Calculated properties

* C1 Hf3 S3 (No. 11): DFT-r2SCAN mean Bader charge (Hf) 1.99 e, mean Bader charge (C) -2.29 e, mean Bader charge (S) -1.22 e
* Be3 Fr4 O5 (No. 15): DFT-r2SCAN mean Bader charge (Fr) 0.83 e, mean Bader charge (Be) 1.74 e, mean Bader charge (O) -1.70 e
* Ge3 La10 Te3 (No. 189): DFT-r2SCAN mean Bader charge (La) 1.06 e, mean Bader charge (Ge) -1.89 e, mean Bader charge (Te) -1.51 e
* Ge1 Pd1 Pt6 (No. 69): DFT-r2SCAN mean Bader charge (Pd) 0.08 e, mean Bader charge (Pt) -0.14 e, mean Bader charge (Ge) 0.75 e
* Ag1 Al2 La1 Pt1 (No. 129): DFT-r2SCAN mean Bader charge (La) 1.58 e, mean Bader charge (Pt) -3.26 e, mean Bader charge (Ag) -1.18 e, mean Bader charge (Al) 1.43 e
* La6BiAs2Te3 (C2/m): r2SCAN+rVV10 mean Bader charge (La) 1.56 e, mean Bader charge (Bi) -1.59 e, mean Bader charge (As) -1.84 e, mean Bader charge (Te) -1.38 e
* La2 Ni5 Zn5 (No. 47): DFT-r2SCAN mean Bader charge (La) 1.40 e, mean Bader charge (Ni) -0.45 e, mean Bader charge (Zn) -0.11 e
* Mg1 Rh3 V2 (No. 123): DFT-r2SCAN mean Bader charge (Mg) 1.57 e, mean Bader charge (V) 1.17 e, mean Bader charge (Rh) -1.30 e